First-principles data

Within r2SCAN meta-GGA, ZnPt$_{2}$Mg$_{2}$ in Immm is found to have a CIELAB lightness of 73, a CIELAB red-green coordinate a* of 0.00, a colour coordinate b* of -2 and a CIELAB chroma C* of 2.